First-principles data

Mg3ZnSe4 in I-42m by AM05 → volume of the conventional unit cell (16 atoms) 418.7 Å³
Zn<sub>8</sub>Te<sub>7</sub>S in P3m1 by PET-OMat-S (machine-learned potential) → unit cell volume 452.2 Å³, number of formula units Z 1, volume per atom 28.26 Å³
Lu<sub>4</sub>SbSe<sub>3</sub> in I4/mmm by r2SCAN meta-GGA → volume of the unit cell (16 atoms) 378.1 Å³, volume per atom 23.63 Å³
Ag<sub>8</sub>Al in I4/mmm by GFN1-xTB (tight binding) → volume of the conventional unit cell 334.0 Å³, number of formula units Z 2
zinc-blende BeS by r2SCAN meta-GGA → conventional cell volume (Z = 4) 115.7 Å³
CaHf15O31 in P1 by r2SCAN meta-GGA → volume of the conventional unit cell 565.4 Å³, number of atoms in the cell 47
K<sub>2</sub>PbBr<sub>4</sub> in C2/m by HSE06 hybrid DFT → unit-cell volume 521.8 Å³, number of atoms in the cell 14
KMn<sub>2</sub>FeO<sub>6</sub> in Cmcm by r²SCAN+U → unit cell volume 561.6 Å³, number of atoms in the cell 40
Rb<sub>2</sub>PdF<sub>6</sub> in Fm-3m by SevenNet-l3i5+D3(BJ) (machine-learned potential) → cell volume (36 atoms) 634.5 Å³
BaSn<sub>2</sub>F<sub>6</sub> in Immm by DFT (PBEsol) → cell volume 310.4 Å³, number of atoms in the cell 18, volume per atom 17.24 Å³
HfZn in P4/mmm by OFR2 → conventional cell volume (2 atoms) 34.47 Å³, volume per atom 17.23 Å³
CaMgSn in F-43m by r2SCAN meta-GGA → unit-cell volume 362.9 Å³, number of atoms in the cell 12, volume per atom 30.24 Å³
KAuC<sub>2</sub> in P4/mmm by HSE06 hybrid DFT → unit-cell volume (Z = 1) 97.28 Å³, volume per atom 24.32 Å³
LiMg<sub>2</sub> in R32 by DFT (PBE) → unit cell volume (hexagonal axes) 389.9 Å³, number of formula units Z 6
Ti<sub>6</sub>AgIn in Pm-3 by r²SCAN+D3(BJ)-ATM → unit-cell volume 136.7 Å³, number of formula units Z 1
CrCoGa in P-3m1 by r2SCAN meta-GGA → volume of the unit cell 75.18 Å³, number of formula units Z 2, volume per atom 12.53 Å³